DFT results

Compound & Symmetry & Case & Theory & Average Mössbauer isomer shift (IS) referenced to EuF3 [mm/s] \\
\hline
PdEu2H4 & Pnma, no. 62 & europium-151 Mössbauer spectra & r2SCAN & -10.3 \\